Calculations on tetragonal Ba2SrTe2 (P4/mbm) with r2SCAN+rVV10 yield a real permittivity ε′ at 633 nm of 3.0 and an absorptive part ε2 of the complex permittivity for 633 nm light of 4.9.

Calculations on rhombohedral Cd3SeSnTe3 (R3m) with DFT (PBEsol) yield a V/N of 26.6 Å³ per atom.

With r2SCAN+rVV10, we obtain for orthorhombic AgCl4CsCu2 (I222) a Cl 3p electron count per atom (filled states) of 5.6 and a centroid of the occupied Cl 3p PDOS (E_VBM = 0) of -3.79 eV.

With hybrid DFT (HSE06), we obtain for monoclinic HoINa2O6 (P21/c) (remark: 4f levels left out) a calculated direct gap Eg^dir of 4.67 eV, a bandgap calculated with spin–orbit coupling (SOC) of 4.66 eV and a calculated smallest same-k valence-to-conduction gap with SOC of 4.67 eV.